cubic CdO [Fm-3m, #225], +2.4% [111] uniaxial strain, lateral dimensions fixed by DFT-r2SCAN (remark: doubtful: the gap is so narrow that the bands may be crossed or inverted) → calculated minimum vertical band gap 1.260 eV; vs lab value: CdO (Fm-3m): smallest direct gap = 2.29 eV (polycrystal, Burstein-shifted, degenerate n-type, 0.9-1.6e20 electrons per cm3, photocurrent quantum-yield spectra)
triclinic UZrO4 [P-1, #2] by DFT-r2SCAN → density ρ 8.36 g/cm^3, cohesive energy per atom 7.41 eV/atom